Calculated properties

HSE06 run on C6H5BrN2 (P21/c, #14) finished: calculated least direct gap = 2.67 eV, calculated band gap with spin-orbit coupling = 2.60 eV